With EAM (force field), we obtain for Fe3PtNi4 in P4/mmm a cell volume V of 90.33 Å³, a number of formula units Z of 1 and a volume per atom of 11.29 Å³.
With HSE, we obtain for RbYIn2I6 in R3 a volume of the unit cell (hexagonal axes, 30 atoms) of 1480 Å³.
Calculations on NaCl-type CeC with r²SCAN yield a unit cell volume of 140.2 Å³ and a number of atoms in the cell of 8.
Calculations on Cs2PtF6 in Fm-3m with vdW-DF yield a unit cell volume of 738.5 Å³, a number of atoms in the cell of 36 and a volume per atom of 20.51 Å³.